Calculated properties

Crystal  Symmetry  Theory  Result  lab value
RbOH  #14  DFT-PBE  mass per unit volume 3.39 g/cm^3; decomposition energy ΔEd (compound minus competing phases) -171 meV atom⁻¹; E_coh 3.34 eV per atom  RbOH (P21/m): density = 3.203 g/cm³ (284 K)
MnKO4  #62  DFT-r2SCAN  mass per unit volume 2.85 g/cm^3; E_coh 4.13 eV per atom  density = 2.7 g/cm³ (orthorhombic, 298 K), cohesive energy = 2203.8 kJ/mol (298 K)
RbBrF2  #140  r2SCAN+rVV10  mass per unit volume 3.89 g/cm^3; decomposition energy ΔEd (compound minus competing phases) 50 meV atom⁻¹; E_coh 2.86 eV per atom  -
hexagonal Y2O2S  #164  rev-vdW-DF2  mass per unit volume 4.92 g/cm^3; decomposition energy ΔEd (compound minus competing phases) -100 meV atom⁻¹  density = 4.86 g/cm³ (trigonal, 293 K)
SmNi3Ge2  P6/mmm  DFT-PBE  mass per unit volume 8.43 g/cm^3; decomposition energy ΔEd (compound minus competing phases) 87 meV atom⁻¹; density of states at the Fermi level 1.01 per eV per atom  -
Cs3Cm2Br9  #164  r2SCAN+rVV10  mass per unit volume 5.08 g/cm^3; decomposition energy ΔEd (compound minus competing phases) 23 meV atom⁻¹; E_coh 3.79 eV per atom  -
CsCu2VS4  Ama2  DFT-PBE  mass per unit volume 3.62 g/cm^3; E_coh 4.04 eV per atom  -
Ag3KBr4  #221  r2SCAN+rVV10  mass per unit volume 5.48 g/cm^3; decomposition energy ΔEd (compound minus competing phases) 72 meV atom⁻¹; E_coh 2.79 eV per atom  -
Rb2CuRhI6  Fm-3m  r2SCAN+rVV10  mass per unit volume 5.40 g/cm^3; decomposition energy ΔEd (compound minus competing phases) 97 meV atom⁻¹; E_coh 2.80 eV per atom  -
WMoO5Cl2  P-1  r2SCAN+rVV10  mass per unit volume 4.59 g/cm^3; decomposition energy ΔEd (compound minus competing phases) 43 meV atom⁻¹; E_coh 5.39 eV per atom  -
Rb4Fe2S5  P-1  DFT-PBE  mass per unit volume 2.95 g/cm^3; decomposition energy ΔEd (compound minus competing phases) -15 meV atom⁻¹; E_coh 3.49 eV per atom  -
Cu2SrSb2  #129  DFT-r2SCAN  mass per unit volume 6.79 g/cm^3; decomposition energy ΔEd (compound minus competing phases) -2 meV atom⁻¹; E_coh 3.44 eV per atom; density of states at the Fermi level 0.29 per eV per atom  -
AgAuF4  P4/mcc  DFT-r2SCAN  mass per unit volume 6.98 g/cm^3; E_coh 2.87 eV per atom  -
Na2B3N3S  #150  r2SCAN+rVV10  mass per unit volume 2.00 g/cm^3; decomposition energy ΔEd (compound minus competing phases) 75 meV atom⁻¹; E_coh 5.58 eV per atom  -
Heusler AlMnNi2  -  DFT-r2SCAN  mass per unit volume 6.97 g/cm^3; E_coh 4.51 eV per atom  -
ZnPtCa  #216  DFT-r2SCAN  mass per unit volume 7.46 g/cm^3; E_coh 3.69 eV per atom; density of states at the Fermi level 0.41 per eV per atom  -
rock-salt HfN  Fm-3m  DFT-r2SCAN  mass per unit volume 13.80 g/cm^3; decomposition energy ΔEd (compound minus competing phases) 39 meV atom⁻¹; E_coh 7.45 eV per atom; density of states at the Fermi level 0.30 per eV per atom  density = 13.9 g/cm³ (cubic), cohesive energy = 8.03 eV per atom (NaCl type)
ZrRuGe  P4/nmm  DFT-r2SCAN  mass per unit volume 8.29 g/cm^3; decomposition energy ΔEd (compound minus competing phases) 134 meV atom⁻¹; E_coh 6.01 eV per atom; density of states at the Fermi level 0.35 per eV per atom  -
HfOsSi  P-62m  DFT (LDA)  mass per unit volume 13.96 g/cm^3; density of states at the Fermi level 0.38 per eV per atom  -
GaLiH4  #82  DFT-r2SCAN  mass per unit volume 1.58 g/cm^3; decomposition energy ΔEd (compound minus competing phases) 23 meV atom⁻¹; E_coh 2.43 eV per atom  -
Ca3Ga2Ti3O12  Ia-3d  DFT-r2SCAN  mass per unit volume 4.10 g/cm^3; decomposition energy ΔEd (compound minus competing phases) 26 meV atom⁻¹; E_coh 6.08 eV per atom  -
TlLi5S4  #164  DFT-PBEsol  mass per unit volume 3.33 g/cm^3  -
CaGeOsO5  #15  DFT-PBEsol  mass per unit volume 6.48 g/cm^3; density of states at the Fermi level 0.14 per eV per atom  -
Ga2MgLa2  #127  DFT-r2SCAN  mass per unit volume 5.40 g/cm^3; decomposition energy ΔEd (compound minus competing phases) 56 meV atom⁻¹; E_coh 3.60 eV per atom; density of states at the Fermi level 1.22 per eV per atom  -